compound	space group	functional	formation energy per atom [eV/atom]
RbNdHgTe₃	Cmcm, #63	r2SCAN+rVV10	-1.2